DFT results

Sn6SiS2O6 (R3m, rhombohedral) / r2SCAN+rVV10 / conventional cell volume (hexagonal axes): 930.8 Å³ / number of atoms in the cell: 45
TbScS3 (Pnma, orthorhombic) / r2SCAN / conventional cell volume (20 atoms): 427.0 Å³
W3Mo5 (C2/m, monoclinic) / EAM (force field) / conventional cell volume: 252.7 Å³ / number of formula units Z: 2
Dy3PaNi4B16 (I-4m2) / r2SCAN / conventional cell volume: 479.5 Å³ / number of formula units Z: 2
Be (P63/mmc) / r2SCAN / conventional cell volume (2 atoms): 15.82 Å³
Pd (Fm-3m) / HSEsol / conventional cell volume (4 atoms): 57.88 Å³
BaSrPd2Ge6 (Amm2, orthorhombic) / LDA / conventional cell volume (20 atoms): 402.9 Å³
Te5S3 (Pm-3m) / optB88-vdW / conventional cell volume: 220.5 Å³ / number of atoms in the cell: 8 / volume per atom: 27.56 Å³